DFT results

ordered Hg$_{0.25}$Zn$_{0.75}$Se$_{0.25}$Te$_{0.5}$S$_{0.25}$ (Pm) | r²SCAN | unit cell volume (8 atoms) 208.5 Å³